{"compound": "La3Cu2Al7", "space_group": "R-3m", "method": "r2SCAN", "CIELAB lightness L*": 84, "redness (a*)": -1, "CIELAB yellow-blue coordinate b*": 1, "CIE 1976 a,b chroma": 2}
{"compound": "BiSnBS4", "space_group": "P21, monoclinic", "method": "r2SCAN+rVV10", "CBM effective mass [m₀]": 0.55}
{"compound": "Co4Ni", "space_group": "Immm", "method": "r2SCAN", "CIELAB lightness L*": 83, "redness (a*)": 3, "CIELAB yellow-blue coordinate b*": 4, "CIE 1976 a,b chroma": 5}
{"compound": "eta carbide (Fe2C)", "method": "r2SCAN", "square root of the per-axis mean-square displacement (MSD) of Fe at 0 K [Å]": 0.040, "square root of the per-axis mean-square displacement (MSD) of C at 0 K [Å]": 0.054}
{"compound": "SrHoInCl6", "space_group": "P-31c, trigonal", "method": "r2SCAN+rVV10", "d_NN(Ho–Cl) [Å]": 2.63, "d_NN(Sr–Cl) [Å]": 2.88, "d_NN(In–Cl) [Å]": 3.15}
{"compound": "Cs2Rb4Be2O5", "space_group": "C2/m, monoclinic", "method": "r2SCAN", "electron effective mass m_n* (density of states) [m₀]": 0.39, "effective DOS N_c (T = 300 K) [cm^-3]": 6.2e+18, "ΔE to next CB [eV]": 1.19, "hole effective mass [m₀]": 14, "hole DOS mass m_dh [m₀]": 11, "effective density of states in the valence band at 300 K [cm^-3]": 9e+20}
{"compound": "Ni6IrZn", "space_group": "P4/mmm, tetragonal", "system": "193Ir Mössbauer parameters", "method": "r2SCAN", "Ir isomer shift relative to Ir metal [mm/s]": 0.88}
{"compound": "Ag2GeS3", "space_group": "Cmc21", "system": "Cl on S's site, site 8b at 0.16 0.2 0.39", "method": "HSE06", "(+1/−1) CTL above the VBM [eV]": 1.32, "(+1/−1) CTL below the CBM [eV]": 0.32}